{"formula": "C15 ThIr2", "xc": "r2SCAN+rVV10", "cell volume V (24 atoms) [Å³]": 447.3, "volume per atom [Å³]": 18.64}
{"formula": "arsenopyrite-type RuSbS", "xc": "DFT-PBEsol", "cell volume V [Å³]": 216.6, "number of formula units Z": 4}
{"formula": "Rb2Hg7S8", "sg": "P-3m1, No. 164", "xc": "r2SCAN+rVV10", "cell volume V (Z = 2) [Å³]": 890.1}
{"formula": "NaLiGe4N6", "sg": "Cm", "xc": "DFT-PBEsol", "cell volume V [Å³]": 281.1, "number of atoms in the cell": 24, "volume per atom [Å³]": 11.71}
{"formula": "RbGaH3", "sg": "Imm2, No. 44", "xc": "DFT (r2SCAN)", "cell volume V [Å³]": 395.0, "number of formula units Z": 4, "volume per atom [Å³]": 19.75}
{"formula": "BaFe2P2", "sg": "I4/mmm", "xc": "SevenNet-0 (machine-learned potential)", "cell volume V (10 atoms) [Å³]": 180.4, "volume per atom [Å³]": 18.04}
{"formula": "WMoS3Se", "sg": "R3m", "xc": "rVV10", "remark": "doubtful: it relaxed to a cell whose proportions differ from the given one's by over 8%", "cell volume V (hexagonal axes, 18 atoms) [Å³]": 345.5}
{"formula": "Li2PbGa", "sg": "P4/mmm, No. 123", "xc": "PBE+D3", "cell volume V [Å³]": 74.15, "number of atoms in the cell": 4, "volume per atom [Å³]": 18.54}
{"formula": "Ti2CO", "sg": "R-3m", "xc": "DFT (LDA)", "cell volume V (hexagonal axes) [Å³]": 114.0, "number of formula units Z": 3}
{"formula": "HfS2", "sg": "R-3m, No. 166", "xc": "r2SCAN+D3(BJ)", "cell volume V (hexagonal axes) [Å³]": 204.0, "number of atoms in the cell": 9, "volume per atom [Å³]": 22.67}
{"formula": "MgCePd2P2", "sg": "P-3m1, No. 164", "xc": "r2SCAN+rVV10", "cell volume V (6 atoms) [Å³]": 103.2, "volume per atom [Å³]": 17.20}
{"formula": "NaCsTe", "sg": "P4/nmm, No. 129", "xc": "DFT (r2SCAN)", "cell volume V [Å³]": 264.4, "number of atoms in the cell": 6}
{"formula": "Cs2BaCd2Se4", "sg": "C2/m, No. 12", "xc": "DFT-PBEsol", "cell volume V [Å³]": 615.6, "number of atoms in the cell": 18}
{"formula": "K3Co4As4", "sg": "I-43m", "xc": "DFT (r2SCAN)", "cell volume V (22 atoms) [Å³]": 424.4, "volume per atom [Å³]": 19.29}
{"formula": "ScInO3", "sg": "R-3", "xc": "MACE-MPA-0 (machine-learned potential)", "cell volume V (hexagonal axes) [Å³]": 379.0, "number of atoms in the cell": 30}
{"formula": "CoTiN2", "sg": "I-42d", "xc": "DFT (r2SCAN)", "cell volume V (16 atoms) [Å³]": 182.9}